Computed values

## amorphous Si72Ta14Y14 oxynitride with 22% N
a learned potential results
density: 3.686 g/cm³
number density: 72.276 atoms/nm³
mean coordination of the cations: 4.476

## Li2V6O13 in C2/m
r2SCAN+U results
density: 3.75 g/cm³

## CrGa2 in I4/mmm
DFT (r2SCAN) results
density: 6.74 g/cm³
cohesive energy: 3.02 eV/atom

## MnInO2(BO3) in P21/c
r2SCAN+U results
density: 5.41 g/cm³
energy above competing phases: 30 meV/atom

## Ti3NbC4 in Pm-3m
DFT (r2SCAN) results
density: 5.66 g/cm³
energy above competing phases: 2 meV/atom
cohesive energy: 7.29 eV/atom
states at Fermi level: 0.23 per eV per atom

## Ba2RhPd in Pmma
DFT (r2SCAN) results
density: 6.53 g/cm³
energy above competing phases: 24 meV/atom
cohesive energy: 3.79 eV/atom
states at Fermi level: 0.49 per eV per atom

## Mg2Nb11Ga39O4 in Cmmm
DFT (r2SCAN) results
density: 7.41 g/cm³
energy above competing phases: 166 meV/atom
cohesive energy: 3.96 eV/atom
states at Fermi level: 0.30 per eV per atom

## Cs3AuIBr in Imm2
hybrid DFT (HSE06) results
density: 4.122 g/cm³
mean distance to the nearest neighbour: 3.709 Å
mean distance from I to its 6 nearest neighbours: 3.845 Å
mean distance from Br to its 6 nearest neighbours: 3.725 Å

## YCoSi in P4/nmm
DFT (r2SCAN) results
density: 5.615 g/cm³
mean distance to the nearest neighbour: 2.513 Å
lattice constant a: 3.900 Å
lattice constant c: 6.841 Å
mean distance from the Co site to its 4 nearest neighbours: 2.313 Å

## MnBe6Al2 in Imm2
DFT (r2SCAN) results
density: 3.13 g/cm³
cohesive energy: 3.83 eV/atom
states at Fermi level: 0.204 per eV per atom

## MgVP2O6N in C2
r2SCAN+U results
density: 3.56 g/cm³

## Li2TaO3(OH) in I-4
DFT (r2SCAN) results
density: 5.60 g/cm³
energy above competing phases: 52 meV/atom
cohesive energy: 5.52 eV/atom

## ScMoC2 in P63/mmc
DFT (r2SCAN) results
density: 6.18 g/cm³
energy above competing phases: 7 meV/atom
cohesive energy: 6.67 eV/atom
states at Fermi level: 0.69 per eV per atom

## a-Si39.1Al2.5O11.1N47.3
r2SCAN+rVV10 results
remark: a learned potential made the glass
density: 2.955 g/cm³
Young's modulus: 220.382 GPa
mean coordination of the cations: 4.048
mean bond length: 1.735 Å
formation energy: -1.381 eV/atom

## a-Hf23.8Al17.3O29.4N29.4
r2SCAN+rVV10 results
remark: a learned potential made the glass
density: 7.692 g/cm³
Young's modulus: 172.094 GPa
mean coordination of the cations: 5.163
mean bond length: 2.037 Å
formation energy: -2.499 eV/atom

## amorphous Fe70Si20P5Zr5
DFT (r2SCAN) results
remark: a learned potential made the glass
density: 6.82 g/cm³

## NdFeTe3 in P4/nmm
r2SCAN+rVV10 results
density: 6.71 g/cm³
energy above competing phases: 58 meV/atom
states at Fermi level: 0.17 per eV per atom

## Mn3B in I-4
DFT (r2SCAN) results
density: 7.15 g/cm³
cohesive energy: 4.12 eV/atom
states at Fermi level: 0.464 per eV per atom

## magnesium germanium diphosphide (MgGeP2) in I-42d
DFT (r2SCAN) results
density: 2.99 g/cm³
energy above competing phases: 5 meV/atom
cohesive energy: 3.50 eV/atom
measured: MgGeP2 (sphalerite, F-43m): density = 2.92 g/cm³ (298 K, X-ray)

## Ag4Au5Ge in P4/mmm
DFT (r2SCAN) results
density: 14.1 g/cm³

## iron-boron-carbon metallic glass (62 at.% Fe, 29 at.% B and 9 at.% C)
DFT (r2SCAN) results
remark: a learned potential made the glass
density: 6.98 g/cm³

## SrIn2Ge6As2 in P-3m1
DFT (r2SCAN) results
density: 5.38 g/cm³
cohesive energy: 3.57 eV/atom
states at Fermi level: 0.007 per eV per atom

## LuWN3 in R3c
DFT (r2SCAN) results
density: 10.97 g/cm³
mean distance to the nearest neighbour: 1.962 Å
lattice constant a: 5.478 Å
lattice constant c: 14.01 Å
mean distance from the Lu site to its 6 nearest neighbours: 2.346 Å

## MnRhBi3 in Cmmm
DFT (r2SCAN) results
density: 10.05 g/cm³
energy above competing phases: 26 meV/atom
cohesive energy: 3.26 eV/atom
states at Fermi level: 0.38 per eV per atom

## In5As3S3 in Cm
DFT (r2SCAN) results
density: 4.76 g/cm³
cohesive energy: 3.20 eV/atom

## Ir6Ge in P4/mmm
DFT (r2SCAN) results
density: 19.41 g/cm³
energy above competing phases: 180 meV/atom
cohesive energy: 6.58 eV/atom
states at Fermi level: 0.86 per eV per atom

## ScMn2Al5 in I4/mmm, no spin
DFT (r2SCAN) results
density: 4.07 g/cm³
cohesive energy: 3.70 eV/atom
states at Fermi level: 0.456 per eV per atom

## Sr8Ca15MnSb16 in Cm
HSEsol results
density: 3.92 g/cm³

## Lu4SiAsSe2 in I-4m2
DFT-PBEsol results
density: 9.12 g/cm³
energy above competing phases: -5 meV/atom
states at Fermi level: 0.21 per eV per atom

## amorphous germanium-antimony-tellurium (29 at.% Ge, 7 at.% Sb and 64 at.% Te)
r2SCAN+rVV10 results
remark: a learned potential made the glass
density: 5.47 g/cm³

## Fe2ScSbS5 in P21/m
r2SCAN+rVV10 results
density: 3.78 g/cm³
cohesive energy: 4.47 eV/atom
states at Fermi level: 0.283 per eV per atom

## Rh3Sn in P63/mmc
DFT (r2SCAN) results
density: 11.74 g/cm³
energy above competing phases: 21 meV/atom
cohesive energy: 5.16 eV/atom
states at Fermi level: 0.79 per eV per atom